InFe2Mn (space group Fm-3m) by DFT (PBEsol) => volume of the unit cell (16 atoms) 203.3 Å³
VTaSr3O8 (space group R3m) by DFT (r2SCAN) => cell volume V (hexagonal axes) 582.1 Å³, number of atoms in the cell 39